DFT results

Compound	Symmetry	Functional	Result
cubic Mn-Al compound MnAl	Pm-3m	MACE-MPA-0 (machine-learned potential)	conventional cell volume (Z = 1) 26.20 Å³
orthorhombic Ti-Nb-Zn compound Ti5NbZn6	Immm	MACE-MPA-0 (machine-learned potential)	unit cell volume 375.9 Å³; number of formula units Z 2; volume per atom 15.66 Å³